{"formula": "orthorhombic CuPO₃", "sg": "Pnma", "xc": "DFT-HSE06", "calculated band gap [eV]": 3.82}
{"formula": "amorphous ZrSiO4", "case": "Cl on O's site, mean over sites", "xc": "DFT-HSE06", "remark": "this method failed its lab check; a learned potential made the glass; only 2 of 6 sites gave a value", "effective U for charge state 0 [eV]": -0.91}